DFT results

With r2SCAN + SOC, we obtain for trigonal Bi₂CaO₆ (P3̄1m) a VB spin splitting of 0.00 meV, a valence-band spin-splitting coefficient α of 0.00 eV Å, a spin-splitting energy ΔE (CB) of 0.00 meV and a spin-splitting coefficient α_CB of 0.00 eV Å.